First-principles data

1. PbTiZrN2 (Cmcm): r2SCAN unit-cell volume (20 atoms) 354.9 Å³, volume per atom 17.74 Å³
2. Sc3YB4O12 (R32): MACE-MPA-0+D3(BJ) (machine-learned potential) unit-cell volume (hexagonal axes) 653.1 Å³, number of formula units Z 3
3. Al4PtCo3 (Pmmm): PBEsol unit-cell volume (8 atoms) 96.74 Å³, volume per atom 12.09 Å³
4. CsUO3Cl (C2/m): r2SCAN unit-cell volume 661.7 Å³, number of formula units Z 4
5. gamma-MoC (P-6m2): PBE+SOC unit-cell volume 20.84 Å³, number of atoms in the cell 2
6. In4TeSe5 (Pm): r2SCAN+rVV10 unit-cell volume 285.6 Å³, number of atoms in the cell 10
7. TiHf2N2 (C2/m): r2SCAN unit-cell volume (Z = 4) 260.4 Å³
8. chalcopyrite InCuS2 (I-42d): r2SCAN unit-cell volume (16 atoms) 339.0 Å³, volume per atom 21.19 Å³
9. Zn2SSe (P3m1): Stillinger-Weber (force field) unit-cell volume 85.70 Å³, number of formula units Z 1
10. VFe2LiO6 (R3): r2SCAN+U unit-cell volume (hexagonal axes, 30 atoms) 299.1 Å³
11. Ca4PBiO (I4mm): PBEsol unit-cell volume 332.4 Å³, number of formula units Z 2
12. BaHgO2 (R-3m): r2SCANh unit-cell volume (hexagonal axes) 284.8 Å³, number of formula units Z 3, volume per atom 23.73 Å³
13. WZrRuN2 (R3m): PBEsol unit-cell volume (hexagonal axes, 15 atoms) 177.4 Å³
14. MgPb2GeS4 (Pmm2): SevenNet-0 (machine-learned potential) unit-cell volume (Z = 1) 187.4 Å³, volume per atom 23.42 Å³
15. Rb4CsBr5 (I4/mmm): PET-OMat-S (machine-learned potential) unit-cell volume 898.0 Å³, number of atoms in the cell 20
16. Al2Ga2N3P (Cm): r2SCAN unit-cell volume 208.8 Å³, number of atoms in the cell 16
17. ReCrSr2O6 (Fm-3m): PBEsol (remark: doubtful) unit-cell volume 465.7 Å³, number of atoms in the cell 40, volume per atom 11.64 Å³
18. Cu3Li5S4 (P-43m): r2SCANh unit-cell volume (Z = 1) 172.8 Å³, volume per atom 14.40 Å³
19. Hg4Zn3Se2Te5 (R3m): HSE06 unit-cell volume (hexagonal axes) 1297 Å³, number of formula units Z 3, volume per atom 30.88 Å³
20. ZnBeSeTe (R3m): PBEsol unit-cell volume (hexagonal axes, Z = 3) 265.9 Å³
21. Al2Pt5Mg (I4/mmm): r2SCAN unit-cell volume 237.2 Å³, number of atoms in the cell 16
22. V2Ga3 (P4/m): r2SCAN unit-cell volume 143.2 Å³, number of formula units Z 2, volume per atom 14.32 Å³
23. Ag2InGaS4 (C2/m): PBEsol unit-cell volume 347.8 Å³, number of formula units Z 2
24. Al2Mo5C2N (R-3m): PET-OMAD-S (machine-learned potential) unit-cell volume (hexagonal axes) 370.2 Å³, number of formula units Z 3
25. α-Ti (P63/mmc): PBEsol unit-cell volume (2 atoms) 33.34 Å³, volume per atom 16.67 Å³
26. Heusler AlNi2Mn: LDA unit-cell volume 179.7 Å³, number of atoms in the cell 16, volume per atom 11.23 Å³
27. In8SbAs7 (F-43m): r2SCAN unit-cell volume 1876 Å³, number of formula units Z 4
28. CsGeI3 (R3m): PET-MAD-S 1.6 (machine-learned potential) unit-cell volume (hexagonal axes) 662.4 Å³, number of formula units Z 3
29. Zn2RhY (Cmcm): r2SCAN unit-cell volume 284.5 Å³, number of formula units Z 4
30. Y4Bi3S (R-3m): r2SCAN+rVV10 unit-cell volume (hexagonal axes, 24 atoms) 681.1 Å³
31. TiNi4Zn2Ge (P4/mmm): AM05 unit-cell volume (Z = 1) 95.64 Å³
32. GaAl3O6 (Imm2): HSE06 unit-cell volume 766.4 Å³, number of formula units Z 8